At the r2SCAN on a learned potential's paths level, Al migration by the interstitial mechanism in GaAlP2 (P-4m2) (charge: 3, path: the easiest that leads in all three directions) shows a migration barrier in all three directions of 1.37 eV.